Crystal; Space group; Method; Remark; Result
monoclinic RuCoV₂GeAs; P2₁/m, #11; r2SCAN meta-GGA; -; total magnetic moment 0.00 μB per formula unit
Li2MnCl4; Fd-3m; r2SCAN+rVV10; -; total magnetic moment 0.00 μB per formula unit
monoclinic AlK₂OHF₅; P2, #3; r2SCAN meta-GGA; -; total spin moment 0.00 μB per formula unit
orthorhombic ZrFeF₆; Immm, #71; r2SCAN+U; -; magnetic moment 0.00 μB per formula unit
tetragonal SbOBr; P4/nmm, #129; r2SCAN+rVV10; -; total magnetic moment 0.00 μB per formula unit
NiVTe2; Pmna; r2SCAN+rVV10; -; total magnetic moment 0.00 μB/formula unit
alpha-SrCN₂; -; r2SCAN meta-GGA; -; net moment 0.00 μB/formula unit
CoCd; P-6m2; DFT (PBE); another spin order may be lower; magnetic moment 1.46 μB/formula unit
MnTiO4; P21212; r2SCAN+U; -; total magnetic moment 0.00 μB per formula unit
tetragonal ZnHfSr₂; P4/mmm, #123; r2SCAN meta-GGA; -; net magnetic moment 0.00 μB per formula unit
tetragonal TiNF; P4/nmm, #129; r2SCAN+rVV10; -; magnetic moment per formula unit 0.00 μB
tetragonal PmLiF₄; I4₁/a, #88; r2SCAN meta-GGA; 4f moments left out; net moment 0.00 μB/formula unit
monoclinic RuLa₂CaO₆; P2₁/c, #14; r2SCAN meta-GGA; -; total spin moment per formula unit 2.0 μB
monoclinic Al₃Pt₂Sr; C2/m, #12; r2SCAN meta-GGA; -; total magnetic moment 0.00 μB/formula unit
monoclinic CuYbC; C2/m, #12; r2SCAN+rVV10; -; magnetic moment 0.00 μB per formula unit
hexagonal AuLuSi; P-6m2, #187; r2SCAN+rVV10; -; total spin moment 0.00 μB per formula unit